Computed values

r2SCAN+rVV10 predicts that ordered Hg$_{0.75}$Cd$_{0.25}$Se [#31] has a shear modulus of 12.5 GPa, a Young's modulus of 34.7 GPa, a Poisson ratio of 0.39, a density of 7.40 g/cm³, a hydrostatic bulk modulus of 52.5 GPa and a universal anisotropy index of 0.34.
r2SCAN+rVV10 predicts that RbIr$_{4}$In$_{6}$ [#187] has a net magnetic moment of 0.0 μB/atom.
HSE06 predicts that C$_{14}$H$_{17}$BF$_{2}$N$_{4}$ [#2] has a calculated band gap of 1.4 eV.
PBEsol predicts that TaNi$_{6}$Si$_{4}$ [#187] has a lowest optical phonon at the zone centre (negative if imaginary) of 98.86 cm⁻¹, a resistivity from phonons at 300 K (in the basal plane) of 59.27 μΩ cm, a resistivity from phonons at 300 K (along c) of 25.14 μΩ cm, an electron-phonon coupling constant λ of 0.273 and an electrons' mean free path at 300 K of 4.704 nm.
r2SCAN gives CuScS$_{2}$ [#12] a rms displacement along one axis at 298 K (Cu) of 0.110 Å, a rms displacement along one axis at 298 K (Sc) of 0.085 Å and a rms displacement along one axis at 298 K (S) of 0.082 Å.
r2SCAN+U gives rhombohedral lanthanum nickel manganese oxide [#148] a vibrational free energy (50 K) of 60 meV/atom, a vibrational free energy (100 K) of 58 meV/atom, a vibrational free energy (200 K) of 48 meV/atom, a vibrational free energy (298 K) of 30 meV/atom, a vibrational free energy (600 K) of -62 meV/atom and a vibrational free energy (1000 K) of -241 meV/atom.
r2SCAN+U gives Mo2O5 [C2/m] a bulk modulus of 101 GPa.
r2SCAN gives wurtzite beryllium monoxide [#186] (uniaxial strain ε = +3.6% along [1-100]) a mean transverse strain of -0.628 %.
MACE-MPA-0 (machine-learned potential) predicts that MgPtPdSn [#47] has a shear modulus (Hill average) of 26.53 GPa, a Young's modulus (Hill average) of 73.51 GPa, a Poisson's ratio (Hill average) of 0.385, a longitudinal speed of sound in a polycrystal of 3.635 km/s, a transverse speed of sound in a polycrystal of 1.570 km/s and an elastic Debye temperature of 204.8 K.
r2SCAN gives Ti$_{2}$NbC$_{2}$ [#15] a bulk modulus of 194 GPa.
r2SCAN+U with independent particles and r2SCAN+U's gap, where absorption reaches 1 per μm predicts that orthorhombic divanadium pentoxide [#59] (remark: by direct transitions alone, 0.42 eV above the indirect gap) has a photon energy at which absorption reaches 1 per μm of 2.73 eV.
r2SCAN gives BaGe$_{3}$ [#194] a resistivity times mean free path along worst axis of 48.3 ×10⁻¹⁶ Ω m².
r2SCAN predicts that Rh$_{2}$PdZn$_{4}$ [#139] (remark: metallic, and in good metals electrons carry most of the heat) has a bulk over shear modulus of 2.17, a longitudinal sound speed of 5.22 km/s, a transverse sound speed of 2.79 km/s, a mean sound speed of 3.11 km/s, a Debye temperature of 377 K and a minimum lattice thermal conductivity of 0.99 W/(m K).
r2SCAN gives TlNbO(P$_{2}$O$_{7}$) [#14] a gap slope with pressure of -99.1 meV/GPa, a calculated gap slope with log volume of 3.14 eV and a hydrostatic bulk modulus of 31.7 GPa.
HSE06 gives MnTlSn [#107] (remark: doubtful: it relaxed to a cell whose proportions differ from the given one's by over 8%; without LO-TO splitting) a highest zone-center phonon frequency of 136 cm-1.
r2SCAN predicts that RuSeS [#31] has an electron Frohlich coupling of 0.198, an electron polaron binding of 7.7 meV, an electron polaron mass of 0.62 m_e, a hole Frohlich coupling of 0.226, a hole polaron binding of 8.8 meV and a hole polaron mass of 0.92 m_e.